DFT results

## ZnMo$_2$O$_7$ (space group P2$_1$, #4)
r2SCAN results
remark: signs depend on the cell's orientation
second-harmonic generation coefficient d22: 2.72 pm/V
second-harmonic generation coefficient d23: -1.34 pm/V
second-harmonic generation coefficient d16: 0.60 pm/V
second-harmonic generation coefficient d14: 0.31 pm/V

## SnSiO3 (space group P2/c)
r2SCAN results
C$_{46}$: -1.2 GPa

## AgCu$_2$NbSe$_4$ (space group P$\bar{4}$2m, #111)
r2SCAN+rVV10 results
rate of change of the band gap with pressure: -21.2 meV/GPa
calculated V(dE_g/dV): 0.74 eV
calculated hydrostatic deformation potential of the lowest direct gap (dE/d ln V): 0.97 eV
bulk modulus: 35.1 GPa

## MgMnF$_4$ (space group P2$_1$/c, #14), T/K = 300
r2SCAN+U results
median mean free path of heat-carrying phonons: 14 nm
v$_{median}$ of heat-carrying phonons: 3.0 km s⁻¹
median relaxation time of heat-carrying phonons: 4.4 ps

## Hf$_3$TiS$_4$Se$_4$, 2D form
optB88-vdW results
conduction band minimum below the vacuum level: 5.59 eV

## (Al$_{0.6}$B$_{0.4}$)$_2$O$_3$ glass
r2SCAN+rVV10 results
remark: a learned potential made the glass
optical dielectric constant: 2.53
static dielectric constant: 6.34

## CaCu$_3$Ga$_2$Ta$_2$O$_{12}$ (space group Pn$\bar{3}$, #201), T/K = 300
r2SCAN results
cubic-to-harmonic force ratio in percent at classical thermal displacements: 15
percent of heat-carrying phonon scattering due to four-phonon processes: 4
percentage of lattice thermal conductivity from wave-like tunnelling: 10

## NaTlHg$_2$Cl$_8$ (space group P$\bar{1}$, #2)
r2SCAN+rVV10 results
effective mass of electrons: 0.83 m_0

## SrLaMo$_2$O$_8$ (space group I$\bar{4}$, #82), T/K = 300
r2SCAN+U results
phonon frequency at 50% of cumulative κ$_{lat}$ (grain size 100 nm): 62 cm⁻¹
phonon frequency at 90% of cumulative κ$_{lat}$ (grain size 100 nm): 201 cm⁻¹

## CaPt$_2$ZnGe (space group P4/nmm, #129), at the lattice parameters of CaPt$_2$ZnSi
HSE06 results
electronic DOS in a window of about ±0.2 eV centered on the Fermi energy: 0.367 states/eV per atom
elastic stiffness constant C$_{11}$: 140.7 GPa
elastic stiffness constant C$_{12}$: 79.77 GPa
elastic stiffness constant C$_{13}$: 135.6 GPa
elastic stiffness constant C$_{33}$: 202.7 GPa
elastic stiffness constant C$_{44}$: 41.21 GPa

## Zr$_2$RhZn (space group P4/mmm, #123)
r2SCAN results
optical reflectivity R at 450 nm: 45 %
optical reflectivity R at 550 nm: 54 %
optical reflectivity R at 633 nm: 60 %
optical reflectivity R at 650 nm: 60 %

## Pb2ScPaO6 (space group C2/m)
r2SCAN results
first-neighbor distance r(Pa–O): 2.11 Å
first-neighbor distance r(Sc–O): 2.12 Å
first-neighbor distance r(Pb–O): 2.52 Å